Na₃Ga(PO₄)₂ (space group P1̄)
functional: DFT-r2SCAN
average volume of sodium atoms by Bader partitioning: 8.8 Å³
average volume of gallium atoms by Bader partitioning: 7.7 Å³
average volume of phosphorus atoms by Bader partitioning: 2.8 Å³
average volume of oxygen atoms by Bader partitioning: 16.2 Å³

ScPdAuIn (space group F4̄3m)
functional: DFT-r2SCAN
average volume of scandium atoms by Bader partitioning: 10.7 Å³
average volume of palladium atoms by Bader partitioning: 20.9 Å³
average volume of gold atoms by Bader partitioning: 23.8 Å³
average volume of indium atoms by Bader partitioning: 17.6 Å³

Ag3ScF6 (space group P6322)
functional: DFT-r2SCAN
average volume of silver atoms by Bader partitioning: 19.2 Å³
average volume of scandium atoms by Bader partitioning: 8.2 Å³
average volume of fluorine atoms by Bader partitioning: 14.4 Å³

Li3SmSb2 (space group P-3m1)
functional: DFT-r2SCAN
average volume of lithium atoms by Bader partitioning: 3.8 Å³
average volume of samarium atoms by Bader partitioning: 21.0 Å³
average volume of antimony atoms by Bader partitioning: 49.5 Å³